According to r2SCAN+rVV10, amorphous ZrO2-SiO2 (47 mol% SiO2, balance ZrO2) (remark: a learned potential made the glass) has a Cahill-Watson-Pohl minimum thermal conductivity at T = 300 K of 0.98 W/m·K, a glass-limit thermal conductivity from Cahill's formula for T ≫ Θ_D of 1.1 W/m·K, a v_L of 5.32 km s⁻¹ and a shear wave velocity of 2.98 km s⁻¹. According to r2SCAN+rVV10, BrCl5Rb2Ru in I4mm has a magnetic moment per atom of 0.00 μB/atom. At the SevenNet-l3i5 (machine-learned potential) level, Hg2S5Zn3 in R3m (uniaxially strained by +1% along [11-20]) shows a softest optical mode frequency at q = 0 (negative if unstable) of 24.36 cm-1. According to DFT (r2SCAN), spinel Ge3N4 (uniaxially strained by +1.5% along [111]) has a total (electronic + ionic) dielectric constant of 15.1. Measurements on Ge3N4 (phase not stated) find a static permittivity of 6.5 (film). At the r2SCAN+rVV10 level, a Cu3TaSe4(110)/InP(110) stack shows a shortest interatomic distance across the interface of 2.19 Å. At the GW (G0W0@r2SCAN) level, MoO5Zr in C2/c shows a calculated minimum vertical gap between the valence and conduction bands of 4.55 eV, a VBM quasiparticle weight Z of 0.75, a QP weight at the CBM of 0.79, a bandgap calculated with spin–orbit coupling (SOC) of 4.51 eV and a calculated min. direct gap (incl. SOC) of 4.55 eV. At the DFT (r2SCAN) level, B2Co2Zr in I4/mmm shows a bulk modulus K of 244 GPa. At the DFT (r2SCAN) level, Ag5Cu2 in I4/mmm shows an average interband ε₂ between 800 and 2500 nm of 4.2. According to r2SCAN+rVV10, AlBiSn in I4mm has a magnetic moment per atom of 0.00 μB/atom. At the r2SCAN+rVV10 level, Pu2S6Tl3Zr in C2/m shows an average Bader volume of Tl of 29.2 Å³, an average Bader volume of Pu of 20.8 Å³, an average Bader volume of Zr of 13.2 Å³ and an average Bader volume of S of 27.3 Å³. According to HSE06 + SOC, HfS2 in R-3m has a 900 K conductivity-to-relaxation-time ratio (undoped) of 0.00035 ×10¹⁸ per Ω m s. At the DFT (r2SCAN) level, Rh3Sn4 in C2/m shows a modulus of rigidity (G) of 41.5 GPa, a modulus of elasticity in tension of 112 GPa, a Poisson coefficient of 0.35, a density of 9.31 g/cm3, a B of 115 GPa and a universal anisotropy index (5G_V/G_R + K_V/K_R − 6) of 1.4. At the DFT (r2SCAN) level, the (001) facet of As2CuGa3Te2 in P-4m2 shows a surface ionisation energy of 5.36 eV. According to r2SCAN+rVV10, Bi12Rh4Sr in Im-3 has an ε″ (interband, 0.5 eV) of 44, an ε″ (interband, 0.75 eV) of 26, an ε″ (interband, 1 eV) of 43, an ε″ (interband, 1.25 eV) of 40, an ε″ (interband, 1.5 eV) of 41 and an ε″ (interband, 2 eV) of 31. According to DFT (r2SCAN), FeMnV6 in I4/mmm has an average QTAIM charge of V of 0.26 e, an average QTAIM charge of Mn of -0.67 e and an average QTAIM charge of Fe of -0.90 e. According to PET-OMat-S (machine-learned potential), BaN2Si in I-42d (+2.4% biaxial strain parallel to (110), zero out-of-plane strain) has an E(ε) − E(0) of 13.80 meV atom⁻¹ and an avg. in-plane stress (+ = tension) of 5.932 GPa. According to DFT (r2SCAN), Ag2IrMg3 in Cmmm has an ε″ (interband, 0.5 eV) of 117, an ε″ (interband, 0.75 eV) of 55, an ε″ (interband, 1 eV) of 36, an ε″ (interband, 1.25 eV) of 25, an ε″ (interband, 1.5 eV) of 16 and an ε″ (interband, 2 eV) of 11. According to r2SCAN+rVV10, BaIrSr3 in Cmc21 has an E_exf of 42.7 meV Å⁻², an exfoliation energy of 259 meV atom⁻¹, a single-layer electronic density of states at the Fermi energy of 0.84 per eV per atom, a monolayer WF of 2.48 eV and an overall nucleus-to-nucleus thickness of the 2D sheet of 4.94 Å. According to DFT (r2SCAN), PtRh2Sr6 in P-31m has a CIE 1976 lightness of 73, an a* value of 2, a yellowness (b*) of 5 and a CIELAB chroma C* of 6. According to DD-RSH-CAM, Li at the Cd position (Li_Cd) in CdMg3Te4 in P-4m2 (remark: further charges may be stable) has a trap level E_t − E_v (+/−) of 0.67 eV and a trap depth E_c − E_t (+/−) of 2.72 eV. According to r2SCAN+rVV10, InMg3Se4 in P-43m has a Fermi-level density of states of 0.29 per eV per atom. At the DFT (r2SCAN) level, HfWAu8 in Cmmm shows a softest optical mode frequency at q = 0 (negative if unstable) of 46.83 cm-1. According to RPA@r2SCAN, B3InP4 in P3m1 has a formation enthalpy of -0.18 eV/atom. At the r2SCAN+rVV10 level, I4PuY in P2/m shows a magnetic polarization J of 0.36 T and a spin polarisation at the Fermi level of 46 %. According to DFT (r2SCAN), MnSb3 in Im-3 has a magnetic moment per atom of 0.00 μB/atom. According to DFT (PBEsol), CoMoRu3Ti3 in P4mm has a shear modulus (VRH average) of 92.10 GPa, an E_VRH of 244.1 GPa, a C11 of 367.0 GPa, a C12 of 120.9 GPa, a C13 of 197.0 GPa and a C33 of 332.7 GPa. According to r2SCAN+rVV10, HgGa2Te2S2 in C2 has a density of states effective mass for electrons of 0.23 m0, a N_C (300 K) of 2.8e+18 cm⁻³, a gap to the next-higher conduction band of 1.41 eV, an effective mass of a hole (m*_h) of 0.38 m0, an effective hole mass for density of states calculations of 0.52 m0 and a hole effective density of states (Nv) at 300 K of 9.4e+18 cm⁻³. According to hybrid DFT (HSE06), Tl2Te2O5 in P21/c has a calculated E_gap of 3.40 eV. According to r2SCAN+D3(BJ), FrK4Br5 in Immm (+3.6% uniaxial strain along [010]) has an E(ε) − E(0) of 4.830 meV atom⁻¹ and a σ (uniaxial, tension positive) of 1.035 GPa. At the DFT (PBEsol) level, AuSeTl in Cmcm shows a formation enthalpy of -0.15 eV/atom. At the DFT (r2SCAN) level, LiO6RuSr3 in R-3c shows a first-order pressure coefficient of the electronic gap of -9.4 meV/GPa, a calculated slope of E_g versus the natural logarithm of volume of 0.99 eV, a calculated a_V (lowest direct gap) of 0.99 eV, a slope of ln(magnetic moment) vs. ln(volume) of 0.11 and a B of 105 GPa. At the DFT (r2SCAN) level, AlN2Ti in P4/mmm shows a resistivity ρ at 300 K of 13.0 μΩ-cm.